DFT results

| compound | symmetry | case | method | remark | electronic heat capacity coefficient by DMFT [mJ/(mol K²)] |
|---|---|---|---|---|---|
| tetragonal Ti2Co2NiCuIn2 | P-4m2 | double counting: fixed, bands: r2scan, kelvin: 600 | r²SCAN+DMFT at 600 K with a fixed double counting | - | 22.4 |
| trigonal Co2VO6 | P-31m | double counting: following, bands: pbesol, kelvin: 600 | PBEsol+DMFT at 600 K | with its metals' d counts shifted unequally | 41.4 |
| orthorhombic V9Fe4B2 | Cmmm | double counting: fixed, bands: r2scan, kelvin: 600 | r²SCAN+DMFT at 600 K with a fixed double counting | - | 78 |